Simulation summary

According to DFT (r2SCAN), the (001) surface of D022 TaPd3 (I4/mmm) (ending in half a plane of Pd over TaPd) has a displacement of surface palladium atoms away from the middle of the slab of -0.23 angstrom.
At the HSE06+SOC level, Bi4Te3S3 (R3m) shows an undoped Seebeck coefficient at 600 K in the density-of-states scattering model of -47 μV/K and an undoped Seebeck coefficient at 900 K in the density-of-states scattering model of -71 μV/K.